| crystal | space group | case | theory | remark | result |
|---|---|---|---|---|---|
| AgZn2InTe4 | I-42m | Pb substituting for In, 1 in 4 | DFT (LDA) | doubtful | total magnetic moment per cell 0.497 μ_B; maximum local spin moment 0.097 μ_B |
| cubic pyrochlore Ca2Nb2O7 | - | silicon on the niobium site, sublattice concentration 1/8 | DFT-PBEsol | - | total magnetic moment per cell 1 μ_B; maximum local spin moment 0.216 μ_B |
| MgY2GeO6 | R-3, rhombohedral | neutral germanium-site vacancy, 40-atom simulation cell | r2SCAN+rVV10 | - | total magnetic moment per cell 4 μ_B; maximum local spin moment 0.529 μ_B |
| barium zirconium oxide (BaZrO3) | I4/mcm, tetragonal | gold on the zirconium site, sublattice concentration 1/8 | AM05 | doubtful | total magnetic moment per cell 0.109 μ_B; maximum local spin moment 0.049 μ_B |
| yttrium scandium indium selenide (Y2ScIn3Se6) | C2/m, monoclinic | cadmium on the indium site (site 2 of 2), sublattice concentration 1/12 | DFT-HSE06 | doubtful | total magnetic moment per cell 1 μ_B |
| ordered Cs0.5Rb0.5Br0.5I0.5 | P4/mmm, tetragonal | sulfur on the bromine site, sublattice concentration 1/8 | DFT-PBEsol | - | total magnetic moment per cell 1 μ_B; maximum local spin moment 0.439 μ_B |
| cesium copper manganese chloride (Cs2CuMnCl6) | I4/mmm, tetragonal | neutral cesium-site vacancy, 30-atom simulation cell | DFT (LDA) | - | total magnetic moment per cell 11 μ_B; maximum local spin moment 4.105 μ_B |
| orthorhombic perovskite CaVO3 | - | chlorine on the oxygen site (5-fold site), Cl doping level: 8.33% | DFT-HSE06 | - | total magnetic moment per cell 5 μ_B; maximum local spin moment 1.413 μ_B |
| gallium aluminum arsenide (Ga5Al2As7) | Imm2, orthorhombic | neutral gallium-site vacancy (site 1 of 3), 28-atom simulation cell | DFT-r2SCAN | doubtful | total magnetic moment per cell 0.981 μ_B |
| lanthanum yttrium sulfide (LaYS3) | P21/m, monoclinic | phosphorus on the sulfur site (5-fold site), sublattice concentration 1/24 | DFT-r2SCAN | - | total magnetic moment per cell 1 μ_B; maximum local spin moment 0.521 μ_B |
| MgSeO4 | Pnma, orthorhombic | gold on the magnesium site, sublattice concentration 1/8 | DFT-r2SCAN | - | total magnetic moment per cell 1 μ_B; maximum local spin moment 0.566 μ_B |
| U2PN2 | P-3m1, trigonal | antimony on the phosphorus site, sublattice concentration 1/6 | DFT-PBEsol | doubtful | total magnetic moment per cell 10.67 μ_B |
| CaP2N4 | Cc, monoclinic | neutral calcium-site vacancy, 28-atom simulation cell | DFT (LDA) | doubtful | total magnetic moment per cell 0.399 μ_B; maximum local spin moment 0.087 μ_B |
| niobium arsenide (NbAs2) | C2/m, monoclinic | iron on the arsenic site (8-fold site), sublattice concentration 1/24 | DFT-r2SCAN | - | total magnetic moment per cell 1 μ_B; maximum local spin moment 2.851 μ_B |
| CaAsSe3 | P1 | Si substituting for As (site 1 of 2), 1 in 6 | DFT-r2SCAN | - | total magnetic moment per cell 0.999 μ_B; maximum local spin moment 0.196 μ_B |
| CsLi2YBr6 | P1 | neutral Br vacancy (site 6 of 6), 30-atom cell | DFT-PBEsol | - | total magnetic moment per cell 1 μ_B; maximum local spin moment 0.145 μ_B |
| AlPSe3 | C2/m, monoclinic | neutral selenium-on-phosphorus antisite, 30-atom simulation cell | PBEsol+D3 | doubtful | total magnetic moment per cell 0.000 μ_B; maximum local spin moment 0.000 μ_B |
| gallium aluminum selenide (GaAlSe3) | - | germanium on the gallium site in a sheet, sublattice concentration 1/6 | WC | - | total magnetic moment per cell 0.997 μ_B; maximum local spin moment 0.251 μ_B |
| LiH2N | - | nickel on the lithium site in a sheet, Ni doping level: 8.33% | DFT (LDA) | - | total magnetic moment per cell 1 μ_B; maximum local spin moment 0.898 μ_B |
| thallium cobalt chloride (Tl3CoCl5) | I4/mcm, tetragonal | rubidium on the thallium site (8-fold site), sublattice concentration 1/12 | DFT (LDA) | - | total magnetic moment per cell 12 μ_B; maximum local spin moment 2.380 μ_B |
| TlGaF6 | R-3 | neutral Tl vacancy, 32-atom cell | DFT-r2SCAN | - | total magnetic moment per cell 3 μ_B; maximum local spin moment 0.400 μ_B |
| delafossite CuInO2 | R-3m | Mo substituting for In, 1 in 7 | PBEsol+SOC | - | total magnetic moment per cell 2.92 μ_B; maximum local spin moment 2.320 μ_B; largest absolute orbital contribution to an atom's magnetic moment 0.076 μ_B |
| ordered InP0.25As0.5Sb0.25 | I-42m, tetragonal | titanium on the indium site, sublattice concentration 1/16 | r2SCAN+rVV10 | - | total magnetic moment per cell 0.926 μ_B; maximum local spin moment 0.790 μ_B |
| iron aluminum silicide (Fe3Al2Si3) | P-1, triclinic | molybdenum on the aluminum site (13-fold site), sublattice concentration 1/8 | DFT (LDA) | doubtful: the moment doesn't fit the electron count, so bands are partly filled on this k-mesh | total magnetic moment per cell 0.860 μ_B; maximum local spin moment 0.256 μ_B |